Computed values

With DFT (r2SCAN), we obtain for MgSn2 [R-3m] an unscreened Drude plasma energy of 4.57 eV, a lowest bare plasma energy over all polarisations of 4.20 eV, a lowest bulk plasmon energy of 13.28 eV, an interband transition threshold of 0.48 eV, a solar-weighted absorptance of an optically thick sample of 38 % and a luminous transmittance of a 10 nm thick film of 10 %.

With DFT (r2SCAN), we obtain for monoclinic Rh2Nb2B3 [C2/m] a mean atomic volume of 11.4 Å³ per atom.

With DFT (PBEsol), we obtain for tetragonal In2LaO4I [P4/mmm] a lowest zone-centre optic mode frequency (negative when imaginary) of -79.14 cm-1.

Calculations on Ba3CrN3 [P63/m] with HSE06 + spin-orbit coupling yield a thermopower of the undoped material at 300 K assuming DOS-proportional scattering of -16 μV/K, a thermopower of the undoped material at 600 K assuming DOS-proportional scattering of -27 μV/K and a thermopower of the undoped material at 900 K assuming DOS-proportional scattering of -38 μV/K.

With DFT (r2SCAN), we obtain for orthorhombic KCdO3C3N3 [Pnma] an elastic constant C44 of 1.6 GPa, an elastic constant C55 of 10.1 GPa and an elastic constant C66 of 10.2 GPa.

Calculations on zinc replacing gold in orthorhombic AuKRbAs [Ama2] (1/8 substitution) with DFT (r2SCAN) (remark: doubtful) yield a ΔE_sub of 1.17 eV.

With HSEsol, we obtain for monoclinic VCa2N3 [C2/c] a lowest zone-centre optic mode frequency (negative when imaginary) of -273.7 cm-1.

With DFT (r2SCAN), we obtain for orthorhombic Pd2Rh2La3Ge4 [Immm] a ρ × λ (worst axis) of 29.8 ×10⁻¹⁶ Ω m².